At the r2SCAN+rVV10 level, CsSi$_2$O$_3$N (Imma) shows a net moment per formula unit of 0.00 μB.

According to r2SCAN+rVV10, lanthanum chromium arsenide (LaCrAs$_2$) (R$\bar{3}$m) (remark: other calculations of this phase find no net moment) has a net moment per formula unit of 2.94 μB.

According to r²SCAN, rubidium tellurite (C2/m) has a net moment per formula unit of 0.00 μB.

At the r2SCAN+rVV10 level, FeRh2Se4 (C2/m) shows a net moment per formula unit of 0.00 μB.